First-principles data

crystal & symmetry & method & result \\
\hline
cubic zirconium trialuminide & - & r2SCAN & unit cell volume (Z = 1) 68.20 Å³ \\
GaAlP2 & Cm & PBEsol & cell volume V (16 atoms) 324.6 Å³ \\
2H-molybdenum(IV) telluride & P63/mmc & r2SCAN+rVV10 & volume of the conventional unit cell (Z = 2) 154.7 Å³ \\
ZrTiHf2O8 & Immm & PBEsol & volume of the conventional unit cell (24 atoms) 287.7 Å³ \\
BaMg2S2Se & Immm & LDA & unit-cell volume (12 atoms) 274.7 Å³ \\
beryllium silicon nitride (BeSiN2) & Pmc21 & r2SCAN & unit cell volume 132.6 Å³; number of atoms in the cell 16 \\
Al2NP & Pmc21 & PBEsol & volume of the conventional unit cell 117.8 Å³; number of formula units Z 2 \\
Sr8Ca7AgO16 & C2/m & r2SCAN0 & cell volume (Z = 2) 983.7 Å³ \\
HfNbO4 & R-3m & PBEsol & conventional cell volume (hexagonal axes, Z = 3) 185.9 Å³ \\
AgLaSe4Sr2 & P2/m & r2SCAN+rVV10 & unit-cell volume 227.0 Å³; number of atoms in the cell 8 \\
CoGa2NiPt2 & P-1 & PBEsol & cell volume (Z = 1) 78.71 Å³; volume per atom 13.12 Å³ \\
Sn3S2Cl2 & C2/m & optB86b-vdW & volume of the conventional unit cell 378.0 Å³; number of formula units Z 2 \\
CdTe6Zn5 & P3m1 & Stillinger-Weber (force field) & unit cell volume (Z = 1) 351.1 Å³ \\
BC8 carbon & - & SevenNet-l3i5+D3(BJ) (machine-learned potential) & volume of the unit cell (16 atoms) 88.20 Å³ \\
Br2Ca2Po & R-3m & rev-vdW-DF2 & cell volume (hexagonal axes, 15 atoms) 499.1 Å³ \\
B10CdHf2Nb2O2Ti2 & P-6m2 & r2SCAN & volume of the unit cell (Z = 1) 198.5 Å³ \\